First-principles data

At the optB86b-vdW level, ZrICl4 (space group No. 15) shows a total spin moment per formula unit of 0.00 μB.
According to r2SCAN+U, KTl2CrF6 (space group No. 225) has a net moment of 3.0 μB/formula unit.
According to DFT-r2SCAN, Cu6FeO4 (space group No. 137) (remark: another spin order may be lower) has a total magnetic moment per formula unit of 4.1 μB.
According to DFT-r2SCAN, Ruddlesden-Popper Ba2ZrO4 (space group No. 139) has a net moment per formula unit of 0.00 μB.